* trigonal CdMgTe2 in P3m1: r2SCAN constant-volume temperature coefficient of the bandgap at room temperature -0.52 meV/K, band gap ZPR at fixed lattice parameters -57 meV, constant-volume vibrational band-gap renormalisation at room temperature -186 meV